{"compound": "rhombohedral K2PtAg3", "space_group": "#166", "method": "r²SCAN", "cell volume V (hexagonal axes) [Å³]": 399.8, "number of formula units Z": 3}